Within r2SCAN, rhombohedral IrNb3(PO4)6 (No. 146) (remark: signs depend on the cell's orientation) is found to have a r33 (ionic) of 3.75 pm/V, a r22 (ionic) of -0.87 pm/V, a r51 (ionic) of -0.49 pm/V, a r13 (ionic) of 0.20 pm/V, a r11 (ionic) of 0.18 pm/V and a r41 (ionic) of 0.64 pm/V.